Crystal, Space group, Method, Remark, Result
monoclinic ZnTlLiTe2, "C2/m, No. 12", r2SCAN+rVV10, -, unit cell volume (20 atoms) 564.0 Å³
trigonal Cd4CuPS3, "P3m1, No. 156", hybrid DFT (HSE06), -, unit cell volume (9 atoms) 210.2 Å³
orthorhombic VCaO3, "Pnma, No. 62", DFT (r2SCAN), -, unit-cell volume 213.0 Å³; number of formula units Z 4
rhombohedral TiHfCd2O6, "R3, No. 146", DFT (r2SCAN), -, unit cell volume (hexagonal axes) 358.8 Å³; number of formula units Z 3; volume per atom 11.96 Å³
tetragonal BiSc2La2Sb, "I4mm, No. 107", DFT (r2SCAN), -, unit cell volume 353.7 Å³; number of atoms in the cell 12; volume per atom 29.47 Å³
CuPt-ordered AlGaAs2, -, DFT (r2SCAN), -, volume of the conventional unit cell (hexagonal axes) 273.7 Å³; number of formula units Z 3
monoclinic YOHS, "P21/m, No. 11", DFT (r2SCAN), -, conventional cell volume (8 atoms) 124.2 Å³
tetragonal Cr4Nb5, "I4/mmm, No. 139", DFT (r2SCAN), -, unit cell volume 270.9 Å³; number of atoms in the cell 18
orthorhombic Ni3PdGeSi, "Pmma, No. 51", PET-OMat-S (machine-learned potential), -, volume of the unit cell (12 atoms) 150.6 Å³
rock salt HfN, "Fm-3m, No. 225", DFT (PBE), -, conventional cell volume (8 atoms) 93.79 Å³
hexagonal Cr7MnN16, "P-6m2, No. 187", DFT (r2SCAN), -, conventional cell volume (Z = 1) 187.9 Å³
orthorhombic Fe3Co13, "Amm2, No. 38", MEAM (force field), -, volume of the unit cell 359.9 Å³; number of formula units Z 2; volume per atom 11.25 Å³
orthorhombic Be3Ni5, "Cmmm, No. 65", DFT (r2SCAN), -, unit cell volume (Z = 2) 147.8 Å³
monoclinic B3AsSb2, "Cm, No. 8", BEEF-vdW, doubtful: it relaxed to a cell whose proportions differ from the given one's by over 8%, volume of the unit cell (12 atoms) 219.2 Å³; volume per atom 18.27 Å³
monoclinic C2N2O6S2, "C2/c, No. 15", r2SCAN+D3(BJ), -, unit-cell volume 614.2 Å³; number of formula units Z 4
monoclinic HgCd4TeSe4, "Cm, No. 8", Stillinger-Weber (force field), -, volume of the unit cell (20 atoms) 579.0 Å³
trigonal Ga11TlSb12, "P3m1, No. 156", r2SCAN+rVV10, -, unit cell volume (24 atoms) 698.9 Å³
orthorhombic Cd2Pd2Sr3, "Immm, No. 71", DFT (PBEsol), doubtful: it relaxed to a cell whose proportions differ from the given one's by over 8%, cell volume (Z = 2) 391.4 Å³; volume per atom 27.96 Å³
orthorhombic Zr3O3N2, "Cmcm, No. 63", DFT (r2SCAN), -, unit-cell volume (Z = 4) 458.6 Å³; volume per atom 14.33 Å³
tetragonal Hg7Ag2Cs3, "I4/mmm, No. 139", r2SCAN+rVV10, -, volume of the conventional unit cell (24 atoms) 873.4 Å³; volume per atom 36.39 Å³
URu2Si2, I4/mmm, HSE06+D3, -, volume of the conventional unit cell 157.8 Å³; number of atoms in the cell 10; volume per atom 15.78 Å³
monoclinic GeO2, "C2/m, No. 12", DFT (r2SCAN), -, cell volume V 175.8 Å³; number of formula units Z 6
tetragonal SnPb2Mg2Se5, "I4/mmm, No. 139", DFT (r2SCAN), -, cell volume (20 atoms) 519.3 Å³; volume per atom 25.97 Å³
cubic Sn2CaBaO6, "Fm-3m, No. 225", DFT (PBE), -, cell volume 561.4 Å³; number of atoms in the cell 40
tetragonal Mo5Ge3, "I4/mcm, No. 140", DFT (PBE), -, volume of the conventional unit cell (32 atoms) 488.6 Å³
monoclinic Ni7Co2Fe3, "P2/m, No. 10", DFT (PBEsol), -, conventional cell volume (12 atoms) 127.0 Å³
FeCoB4, P21/m, DFT (PBE), -, conventional cell volume 86.88 Å³; number of atoms in the cell 12
Hf2Fe2RhPdAl2, P-4m2, DFT (PBEsol), -, unit cell volume 115.9 Å³; number of atoms in the cell 8
tetragonal In2Pd5Mg, "I4/mmm, No. 139", DFT (PBEsol), -, conventional cell volume (Z = 2) 256.8 Å³
monoclinic AgLu3O6, "P2/m, No. 10", DFT (r2SCAN), -, unit cell volume 128.5 Å³; number of formula units Z 1
triclinic VCoI5, "P-1, No. 2", r2SCAN+U+rVV10, -, volume of the conventional unit cell (Z = 2) 468.9 Å³
tetragonal RhCrTi2, "P4/mmm, No. 123", DFT (r2SCAN), -, unit cell volume (4 atoms) 56.41 Å³